Computed values

Crystal; Symmetry; Case; Theory; Result
Sn5GeSi3C; Cm; -; PBEsol; lowest optical phonon at the zone centre (negative if imaginary) 49.60 cm⁻¹
PuGa; I4/mmm; -; r²SCAN; volume 22.2 Å³/atom
Al4BAs3Sb2; Cm; -; r²SCAN; lowest optical phonon at the zone centre (negative if imaginary) 72.82 cm⁻¹
NbReS2Te2(1 1 0) slab; Imm2; thickness t = 5.1 Å; PBEsol; surface energy 0.62 J/m2
NiPdCuGa; F-43m; -; r²SCAN; "unscreened plasma energy of free electrons 6.59 eV; lowest plasmon 14.12 eV; plasmonic quality −ε1/ε2 at 633 nm 0.25; sunlight absorbed by an opaque piece 35 %; daylight through a 10 nm film 30 %; mean interband ε2 from 800 to 2500 nm 19"
normal spinel Mg2TiO4; -; N(O) center; r2SCAN with HSE06 band edges; "zero phonon line (electron capture at charge 0) 3.48 eV; relaxation energy (electron capture at charge 0) 1.00 eV; mean phonon energy (electron capture at charge 0) 73 meV; lower bound on the Huang Rhys factor (electron capture at charge 0) 13.7; emission peak if radiative (electron capture at charge 0) 2.48 eV"
DyCrO4; I4_122; -; r2SCAN+U; "Curie temperature without 4f moments 43 K; mean field temperature without 4f moments 60 K; Curie Weiss temperature without 4f moments 60 K; magnon bandwidth 60 meV; spin wave stiffness 93 meV Å²; exchange stiffness 0.47 pJ/m"
Sc2Te3(001) on La2SiO5(10-1); -; -; r2SCAN+rVV10 with HSE06 band edges; "valence offset (film less substrate) 3.56 eV; conduction offset (film less substrate) -2.35 eV"
Er3Cu4Sn4; Immm; -; r²SCAN; states at Fermi level with spin-orbit coupling 0.19 per eV per atom
Zr2Ga; I4/mcm; pair of Ga_Zr and Zr_Ga antisite defects, charge: 0; r²SCAN; energy to exchange two nearby atoms 2.44 eV
MgIr2Ga; P4/mmm; biaxial ε_∥ = +0.75%, (100) plane; HSE06; computed band gap 0.00 eV
LiPd6Pt; Fm-3m; -; r²SCAN; energy of formation -0.20 eV/atom